DFT results

compound & symmetry & system & theory & E$_{vac}$ − E$_{CBM}$ [eV] \\
\hline
orthorhombic Cu$_{2}$Ca$_{3}$O$_{5}$ & No. 71 & (010) surface, 5.7 Å slab & WC & 3.49 \\
monoclinic Mn$_{2}$GeBr$_{6}$ & No. 12 & nanosheet, 1L nanosheet & r²SCAN+SOC & 3.74 \\
monoclinic ZnNa$_{2}$PH & No. 11 & (100) surface, 12.0 Å slab & HSE12 & 0.88 \\
rhombohedral ZrAg$_{2}$Cl$_{6}$ & No. 148 & (0001) surface, 17.5 Å slab & r2SCAN & 4.41 \\